DFT results

Ga4CuPd3Sr2 in P-4m2, No. 115
functional: DFT-r2SCAN
absorption of a small sphere in water (400 to 700 nm): 33 μm²/μm³
absorption of a small sphere in water (700 to 1350 nm): 3.7 μm²/μm³

GaPdNiLa in R3m, No. 160
functional: DFT-r2SCAN
absorption of a small sphere in water (400 to 700 nm): 20 μm²/μm³
absorption of a small sphere in water (700 to 1350 nm): 6.1 μm²/μm³

Pt5Pd5Ta2 in C2/m, No. 12
functional: DFT-r2SCAN
absorption of a small sphere in water (400 to 700 nm): 9.2 μm²/μm³
absorption of a small sphere in water (700 to 1350 nm): 3.2 μm²/μm³

ordered Cu2Sn0.5Ge0.5 in Cmcm, No. 63
functional: DFT-r2SCAN
absorption of a small sphere in water (400 to 700 nm): 17 μm²/μm³
absorption of a small sphere in water (700 to 1350 nm): 2.4 μm²/μm³

Sn2Ga3NiY3 in P-62m, No. 189
functional: DFT-r2SCAN
absorption of a small sphere in water (400 to 700 nm): 11 μm²/μm³
absorption of a small sphere in water (700 to 1350 nm): 4.7 μm²/μm³

Hf in Im-3m, No. 229
functional: DFT-r2SCAN
absorption of a small sphere in water (400 to 700 nm): 26 μm²/μm³
absorption of a small sphere in water (700 to 1350 nm): 5.6 μm²/μm³

ZrPdBaSe3 in P21/m, No. 11
functional: r²SCAN+rVV10
absorption of a small sphere in water (400 to 700 nm): 7.8 μm²/μm³
absorption of a small sphere in water (700 to 1350 nm): 1.5 μm²/μm³

La3Pd2Sn4 in C2/m
functional: DFT-r2SCAN
absorption of a small sphere in water (400 to 700 nm): 16 μm²/μm³
absorption of a small sphere in water (700 to 1350 nm): 6.5 μm²/μm³